Computed values

compound	symmetry	theory	magnetic moment [μB per formula unit]
MnFePt6	P4/mmm	WC	8.68
Bi$_{7}$CdO$_{6}$Cl$_{11}$	No. 2	r2SCAN	0.00
IrNi$_{6}$Cu intermetallic	No. 123	HSE06	6.05
Ti$_{4}$TaCo$_{5}$ intermetallic	No. 123	PBEsol	2.33
Fe$_{3}$SeO$_{6}$	No. 2	r2SCAN	0.00
Na$_{2}$CdO$_{2}$ (sodium cadmium oxide)	No. 137	r2SCAN	0.00
hexagonal ZnIn$_{2}$S$_{4}$	No. 156	r²SCAN+rVV10	0.00
Pt$_{3}$O$_{4}$F$_{4}$	No. 12	r²SCAN+D4	0.00